DFT results

When w-BN in P63mc (at 5 GPa) is calculated with GFN1-xTB (tight binding), the direction-averaged hole mass m$_{h}$ (harmonic mean) is 0.974 m_e.

When CdTe (+1.5% biaxial strain in (001), no Poisson relaxation) is calculated with LDA, the direction-averaged hole mass m$_{h}$ (harmonic mean) is 0.109 m_e, the E(ε) − E(0) is 2.678 meV atom⁻¹ and the mean biaxial stress (tension positive) is 1.420 GPa. As measured, unstrained CdTe (zincblende, F-43m) has a hole mass of 0.66 m_e (77 K).